Simulation summary

According to rVV10, PdNiTe4 (space group P2/m) has a cell volume V (Z = 1) of 150.8 Å³ and a volume per atom of 25.13 Å³.

According to HSE, TaWMoRh (space group P4mm) has a unit cell volume (4 atoms) of 62.78 Å³.

According to optPBE-vdW, Mg3RhCd2 (space group P4/mmm) has a unit cell volume (6 atoms) of 114.9 Å³.

At the r²SCAN level, TaPd3 (space group R-3m) shows a unit cell volume (hexagonal axes) of 183.4 Å³ and a number of atoms in the cell of 12.

At the revPBE level, CsCl-type iron monoaluminide shows a cell volume V of 24.56 Å³ and a number of formula units Z of 1.

According to r²SCAN, ScTaAg8 (space group P4/m) has a cell volume (10 atoms) of 173.8 Å³.

According to r²SCAN, YAu2Zn9 (space group I41/amd) has a cell volume (Z = 4) of 768.0 Å³ and a volume per atom of 16.00 Å³.

According to HSE, ZrTiV3Ir (space group R3m) has a unit cell volume (hexagonal axes, 18 atoms) of 279.0 Å³ and a volume per atom of 15.50 Å³.

At the r2SCAN+D3(BJ) level, BaIn2O4 (space group R-3m) shows a unit cell volume (hexagonal axes, Z = 3) of 359.0 Å³ and a volume per atom of 17.09 Å³.

At the GGA-PBEsol level, Ta2WMo2 (space group I4mm) shows a volume of the conventional unit cell (10 atoms) of 161.8 Å³.

According to HSE, TiVO3 (space group R3c) (remark: not the ground state) has a unit cell volume (hexagonal axes) of 311.6 Å³ and a number of formula units Z of 6.

At the MACE-MPA-0 (machine-learned potential) level, WNi3Mg2 (space group P4/mmm) shows a unit-cell volume (6 atoms) of 83.52 Å³.

At the r²SCAN level, Hf2O (space group P-3m1) shows a unit cell volume (3 atoms) of 45.89 Å³.

According to r2SCAN+rVV10, Ag2TiNbS4 (space group Pmmn) has a volume of the unit cell (Z = 2) of 301.6 Å³.

At the GGA-PBEsol level, RuSe2 (space group P42/mnm) shows a cell volume (6 atoms) of 118.9 Å³.

At the r2SCAN+rVV10 level, Ca2AgSb (space group Fm-3m) shows a volume of the unit cell of 417.6 Å³ and a number of atoms in the cell of 16.

At the PW91 level, titanium orthosilicate (TiSiO4) (space group F-43m) shows a conventional cell volume of 504.9 Å³ and a number of atoms in the cell of 24.

At the PET-OMAD-S (machine-learned potential) level, La3SbTe2 (space group Immm) shows a unit cell volume (12 atoms) of 396.3 Å³.

According to SevenNet-0 (machine-learned potential), Na3BiO4 (space group P2/c) has a volume of the unit cell of 218.4 Å³ and a number of atoms in the cell of 16.

According to r²SCAN, MnPd3N (space group Pm-3m) has a unit cell volume (5 atoms) of 70.05 Å³.

According to r²SCAN, KNa2Bi (space group Fm-3m) has a unit cell volume of 486.4 Å³, a number of atoms in the cell of 16 and a volume per atom of 30.40 Å³.

At the HSE level, distrontium copper trioxide (Sr2CuO3) (space group Immm) shows a conventional cell volume (Z = 2) of 173.8 Å³ and a volume per atom of 14.48 Å³.

At the HSE level, ordered ZnGe0.5Si0.5Sb1.5As0.5 (space group P1) shows a cell volume of 212.4 Å³ and a number of atoms in the cell of 8.

According to r²SCAN, Cs2BaSnBr2Cl4 (space group I4/mmm) has a unit cell volume of 812.2 Å³ and a number of formula units Z of 2.

According to r²SCAN, B6AsP3Sb2 (space group P1) has a cell volume V (12 atoms) of 166.8 Å³.

At the GGA-PBEsol level, CuCd2GaSe4 (space group Pmn21) shows a unit cell volume of 395.4 Å³, a number of formula units Z of 2 and a volume per atom of 24.71 Å³.

At the AM05 level, In3PAsSb (space group Imm2) shows a volume of the conventional unit cell of 353.7 Å³ and a number of atoms in the cell of 12.

According to TM, lithium orthothiophosphate (Li3PS4) (space group I-42m) has a cell volume V (16 atoms) of 303.1 Å³ and a volume per atom of 18.95 Å³.

According to MACE-MPA-0 (machine-learned potential), MnCo3 (space group R-3m) has a cell volume (hexagonal axes) of 402.2 Å³, a number of atoms in the cell of 36 and a volume per atom of 11.17 Å³.

According to PET-MAD-S 1.6 (machine-learned potential), SnBi2Se4 (space group I-4m2) has a unit cell volume of 410.2 Å³, a number of atoms in the cell of 14 and a volume per atom of 29.30 Å³.

At the GGA-PBEsol level, InBNSb (space group R3m) shows a conventional cell volume (hexagonal axes) of 205.0 Å³, a number of formula units Z of 3 and a volume per atom of 17.08 Å³.

According to PET-OMat-S (machine-learned potential), Zn2TeSe (space group I-42d) has a unit-cell volume of 423.6 Å³ and a number of formula units Z of 4.